Q: What does SevenNet-l3i5 (machine-learned potential) give for trigonal MnNiSeTe (P3m1) (remark: doubtful: it relaxed to a cell whose proportions differ from the given one's by over 8%)?
A: The conventional cell volume is 71.79 Å³ and the number of formula units Z is 1.